Calculated properties

Co1 Ni1 Pt1 (space group P21/m) / r²SCAN / hull distance: 92 meV atom⁻¹ / E_coh per atom: 5.05 eV/atom / total DOS at the Fermi energy: 0.95 per eV per atom / unrenormalised electronic heat capacity coefficient: 6.75 mJ/(mol K²) / mass per unit volume: 13.86 g/cm³ / E_form (SOC): -0.026 eV/atom
LiGaW2O8 (space group P2/c) / r²SCAN / 50 K vibrational entropy: 12 J/(mol K) / 100 K vibrational entropy: 48 J/(mol K) / 200 K vibrational entropy: 136 J/(mol K) / 298 K vibrational entropy: 214 J/(mol K) / 600 K vibrational entropy: 386 J/(mol K) / 1000 K vibrational entropy: 530 J/(mol K)
BaSrVS4 (space group P21/m) / r2SCAN+rVV10 / 50 K vibrational entropy: 33.6 J/(mol K) / 100 K vibrational entropy: 91.7 J/(mol K) / 200 K vibrational entropy: 181.3 J/(mol K) / 298 K vibrational entropy: 242.2 J/(mol K) / 600 K vibrational entropy: 359.1 J/(mol K) / 1000 K vibrational entropy: 446.6 J/(mol K)
Hf1 Ni4 Sb4 Zr2 (space group I-42m) / r²SCAN / 50 K vibrational entropy: 29 J/(mol K) / 100 K vibrational entropy: 110 J/(mol K) / 200 K vibrational entropy: 255 J/(mol K) / 298 K vibrational entropy: 355 J/(mol K) / 600 K vibrational entropy: 541 J/(mol K) / 1000 K vibrational entropy: 680 J/(mol K)
Cu1 Hf1 Zn2 (space group F-43m) / r²SCAN / hull distance: 69 meV atom⁻¹ / E_coh per atom: 3.48 eV/atom / total DOS at the Fermi energy: 0.30 per eV per atom / unrenormalised electronic heat capacity coefficient: 2.88 mJ/(mol K²) / mass per unit volume: 10.38 g/cm³ / E_form (SOC): -0.175 eV/atom
Ba1 F10 S2 (space group C2/c) / r2SCAN+rVV10 / Cv (T = 50 K): 73 J/(mol K) / Cv (T = 100 K): 136 J/(mol K) / Cv (T = 200 K): 217 J/(mol K) / Cv (T = 298 K): 260 J/(mol K) / Cv (T = 600 K): 304 J/(mol K) / Cv (T = 1000 K): 316 J/(mol K)
Mo1 P2 Ti1 (space group P63/mmc) / PBEsol+DMFT / electronic specific heat coefficient: 5.180 mJ/(mol K²)
(100)-oriented B2 Cr1 W1 surface (space group I41md), 4.5 Å film / PBEsol+DMFT / electronic specific heat coefficient: 17.460 mJ/(mol K²)
Au3 Cs5 H1 (space group I4/mcm) / r²SCAN / Cv (T = 50 K): 175.5 J/(mol K) / Cv (T = 100 K): 193.5 J/(mol K) / Cv (T = 200 K): 205.2 J/(mol K) / Cv (T = 298 K): 213.3 J/(mol K) / Cv (T = 600 K): 220.5 J/(mol K) / Cv (T = 1000 K): 223.2 J/(mol K)
MnCr2Se4 (space group C2/m) / r²SCAN / 50 K vibrational entropy: 20.3 J/(mol K) / 100 K vibrational entropy: 74.2 J/(mol K) / 200 K vibrational entropy: 167.3 J/(mol K) / 298 K vibrational entropy: 230.3 J/(mol K) / 600 K vibrational entropy: 348.6 J/(mol K) / 1000 K vibrational entropy: 436.8 J/(mol K)
Au1 Cu2 Ge1 S4 (space group I-42m) / r²SCAN / hull distance: 66 meV atom⁻¹ / E_coh per atom: 3.66 eV/atom / total DOS at the Fermi energy: 0.69 per eV per atom / unrenormalised electronic heat capacity coefficient: 13.04 mJ/(mol K²) / mass per unit volume: 5.69 g/cm³ / E_form (SOC): -0.295 eV/atom
(110)-oriented Ti1 Zn1 Zr4 surface (space group P4/mmm), 4.4 Å film / PBEsol+DMFT / electronic specific heat coefficient: 19.602 mJ/(mol K²)
B2 C1 Rh2 Sm1 (space group I4/mmm) / PBEsol+DMFT / electronic specific heat coefficient: 4.458 mJ/(mol K²)
Mo2 Nb1 W3 (space group Imma) / r²SCAN / hull distance: 9 meV atom⁻¹ / E_coh per atom: 7.00 eV/atom / total DOS at the Fermi energy: 0.40 per eV per atom / unrenormalised electronic heat capacity coefficient: 5.58 mJ/(mol K²) / mass per unit volume: 14.37 g/cm³ / E_form (SOC): -0.056 eV/atom
Na3As-type Li3P / GGA-PBEsol / lowest q = 0 optical phonon frequency ν_opt (minus sign if imaginary): 132.1 1/cm / orientation-averaged linear thermal expansion coefficient αL(300 K): 21.11 ppm/K / linear thermal expansion coefficient perpendicular to the c axis at 300 K: 23.56 ppm/K / c-axis coefficient of thermal expansion (CTE) at 300 K: 16.21 ppm/K / average Grüneisen parameter at 300 K: 1.098 / heat capacity at 300 K under constant pressure: 84.08 J/(mol K)
BaPt3 (space group R-3m) / r²SCAN / hull distance: 0.0 meV atom⁻¹ / E_coh per atom: 5.48 eV/atom / total DOS at the Fermi energy: 0.53 per eV per atom / unrenormalised electronic heat capacity coefficient: 4.96 mJ/(mol K²) / mass per unit volume: 12.18 g/cm³ / E_form (SOC): -0.685 eV/atom